{"compound": "CrMnTl2S4", "space_group": "Fddd, no. 70", "method": "r²SCAN+rVV10", "magnitude of ms(Mn) with SOC [μ_B]": 3.91, "magnitude of ms(Cr) with SOC [μ_B]": 1.43}
{"compound": "NiCoFe2", "space_group": "P2/m, no. 10", "method": "r²SCAN", "calculated E_gap [eV]": 0.0}